Calculated properties

With r²SCAN, we obtain for Nb$_{2}$GaC MAX phase a lightness (L*) of 75, a CIE 1976 a* coordinate of -1, a color parameter b* of -1 and a chroma in the CIE L*a*b* colour space of 1.
With r²SCAN, we obtain for La$_{2}$SnSe (I4$_{1}$/amd) an enthalpy of formation of -1.60 eV/atom.
With r²SCAN, we obtain for V$_{3}$MnRu$_{2}$ (P4/mmm) a reflectance dip wavelength of 740 nm and a dip reflectivity R$_{dip}$ of 56 %.
Calculations on amorphous Ge44As26Se20Te10 with r2SCAN with HSE06's shift (remark: a learned potential made the glass) yield a n (λ = 1550 nm) of 4.152.
Calculations on Ba$_{3}$InAs$_{3}$ (Pnma) with r2SCAN+rVV10 yield an elastic tensor component C$_{44}$ of 24.4 GPa, an elastic tensor component C$_{55}$ of 20.2 GPa and an elastic tensor component C$_{66}$ of 20.0 GPa.
With MN15-L, we obtain for TaNiGa (P-62m) a calculated bandgap energy of 0.00 eV.
With r2SCAN, from the optical spectrum, we obtain for LiAl5 (Cmcm) a ħω_p (Drude) of 7.66 eV.
With r²SCAN, we obtain for AlCr2VS6 (R3) a shear modulus of elasticity of 57.9 GPa, an E-modulus of 147 GPa, a Poisson's ratio of 0.27, a mass per unit volume of 3.60 g cm⁻³, a bulk modulus B of 104 GPa and a universal anisotropy factor A$_{U}$ of 0.25.
With r2SCAN+U, we obtain for NaPu2F6 (I4/mmm) a shortest Pu–F distance of 2.38 Å and a shortest Na–F distance of 2.47 Å.
With r2SCAN+SOC, we obtain for holes in the valence band of RhAsP (P2$_{1}$/c) (remark: The undoped crystal's own electrons and holes change the coefficient by 10 μV/K or more up to 10¹⁸ per cm³ at 600 K and up to 10¹⁹ at 900 K, and the second set's often at heavier doping and lower temperature too. Those values hang on the gap, and on giving electrons and holes the same relaxation time. r2SCAN usually makes a gap too narrow. HSE06 gives these bands a gap of 0.87 eV) a Seebeck coefficient at 600 K and a carrier concentration of 1e+18 cm⁻³ of 491 uV/K, a Seebeck coefficient at 600 K and a carrier concentration of 1e+19 cm⁻³ of 389 uV/K, a Seebeck coefficient at 600 K and a carrier concentration of 1e+20 cm⁻³ of 208 uV/K and a Seebeck coefficient at 600 K and a carrier concentration of 1e+21 cm⁻³ of 86 uV/K.
Calculations on K3CeCl6 (R-3) with HSE yield a calculated min. direct gap of 4.87 eV.
Calculations on CsHgBr$_{3}$ (Pm$\bar{3}$m) with r2SCAN+rVV10 yield an imaginary part of the interband dielectric function at 0.5 eV of 0.02, an imaginary part of the interband dielectric function at 0.75 eV of 0.07, an imaginary part of the interband dielectric function at 1 eV of 0.27, an imaginary part of the interband dielectric function at 1.25 eV of 1.5, an imaginary part of the interband dielectric function at 1.5 eV of 1.5 and an imaginary part of the interband dielectric function at 2 eV of 1.5.